Compound	Space group	Method	Result
rhombohedral PPb	R-3m, rhombohedral	r2SCAN+D3(BJ)	cell volume (hexagonal axes) 342.8 Å³; number of formula units Z 6
cubic CNb4Ni2	Fd-3m, cubic	r2SCAN+rVV10	unit-cell volume 1574 Å³; number of atoms in the cell 112
orthorhombic B2CoIr2Sc	Cccm, orthorhombic	GAM	volume of the conventional unit cell 286.2 Å³; number of formula units Z 4; volume per atom 11.92 Å³
monoclinic InN3SiSn	Cc, monoclinic	r2SCAN+rVV10	volume of the unit cell (24 atoms) 304.8 Å³
cubic CoPS	P213, cubic	r2SCAN+rVV10	cell volume 156.6 Å³; number of atoms in the cell 12
triclinic BaMoSe6Sr2	P1, triclinic	r2SCAN meta-GGA	cell volume V (Z = 4) 1162 Å³
Y3AlO6	R3	MACE-MPA-0 (machine-learned potential)	volume of the conventional unit cell (hexagonal axes, 30 atoms) 390.4 Å³
trigonal As2LaZn2	P-3m1, trigonal	r2SCAN meta-GGA	unit cell volume (5 atoms) 110.1 Å³
TaNbMoSi6	C222	r2SCAN meta-GGA	unit cell volume (36 atoms) 506.9 Å³
trigonal Hg2Mg2SeTe3	P3m1, trigonal	r2SCAN meta-GGA	unit-cell volume 265.3 Å³; number of formula units Z 1
rhombohedral Cd2P2Sr2Te	R-3m, rhombohedral	r2SCAN+rVV10	conventional cell volume (hexagonal axes, 21 atoms) 569.9 Å³
Ni2ZnSi	Fm-3m	DFT (PBEsol)	cell volume (16 atoms) 177.4 Å³
trigonal AuInSb2	P3m1, trigonal	DFT (PBEsol)	cell volume (4 atoms) 124.0 Å³; volume per atom 30.99 Å³
orthorhombic AgIn2Y	Cmcm, orthorhombic	r2SCAN meta-GGA	conventional cell volume 371.2 Å³; number of formula units Z 4
monoclinic GeHf3Si5	C2, monoclinic	DFT (PBEsol)	conventional cell volume (Z = 2) 288.3 Å³; volume per atom 16.01 Å³
LaZnAl	P-6m2	WC	unit cell volume (3 atoms) 69.00 Å³